Calculated properties

## ordered CdTe0.875Se0.125 [F-43m, #216], p-type carriers
r2SCAN with spin–orbit coupling results
remark: The undoped crystal's own electrons and holes change the coefficient by 10 μV/K or more up to 10¹⁸ per cm³ at 900 K, and the second set's often at heavier doping and lower temperature too. Those values hang on the gap, and on giving electrons and holes the same relaxation time. r2SCAN usually makes a gap too narrow. HSE06 gives these bands a gap of 1.12 eV
thermopower S with 1e+18 carriers/cm³ at 900 K: 476 uV/K
thermopower S with 1e+19 carriers/cm³ at 900 K: 426 uV/K
thermopower S with 1e+20 carriers/cm³ at 900 K: 236 uV/K
thermopower S with 1e+21 carriers/cm³ at 900 K: 81 uV/K